Simulation summary

With DFT-LDA, we obtain for SrPbW2O8 (I-4) a calculated energy gap of 3.3 eV. Calculations on cubic perovskite PZO with DFT (r2SCAN) yield a calculated min. direct gap of 2.88 eV. Calculations on SrLaNi4As2P2 (P4/mmm) with DFT (r2SCAN) yield a theoretical density of 6.61 g/cm3, an E_hull (compound itself excluded from the hull) of 79 meV/atom, an atomization energy per atom of 4.58 eV per atom and a density of states at the Fermi level of 0.55 per eV per atom. Calculations on CuW3TeI5 (P-1) with hybrid DFT (HSE06) yield a calculated min. direct gap of 2.20 eV. With DFT (r2SCAN), we obtain for HfO2: polar orthorhombic HfO2 with 1 La, 1 O, 1 Y and 2 H added, and 2 Hf removed, in charge state −2, structure 19bc73 an energy change from the start of -2.02 eV. Calculations on strontium bromide (Fm-3m) (at the lattice parameters of SrCl2) with PW91 yield a calculated energy gap of 4.3 eV. With DFT (r2SCAN), we obtain for Th4Pa3Ru3 (P63mc) a bulk elastic modulus of 82 GPa. With r²SCAN+rVV10, we obtain for Mn4Rh4PdSb (C2/m) a theoretical density of 9.75 g/cm3, an atomization energy per atom of 4.94 eV per atom and a density of states at the Fermi level of 0.263 per eV per atom. Calculations on Zr3P2Te (P63/mmc) (wavelength: 633, thickness: 10) with PBEsol, from the optical spectrum yield an intraband plasma energy ħω_p of 3.28 eV. Calculations on KTh2Se6 (Immm) with PBEsol, at 300 K with vibrations yield a PBEsol volume at 300 K including vibrational effects of 28.48 Å^3/atom. With r²SCAN+rVV10, we obtain for YCo2Si2 (I4/mmm) a ΔHf of -0.8 eV per atom. Experiment gives HfC (Fm-3m) a work function of 3.47 eV (298 K). Calculations on the rock-salt hafnium carbide (001) surface (Fm-3m) (11.5-Å-thick slab) with rev-vdW-DF2 yield a workfunction of 4.4 eV.